PBEsol predicts that Ag2As2S3Te2Se (space group Cm) has a unit cell volume of 465.0 Å³ and a number of atoms in the cell of 20.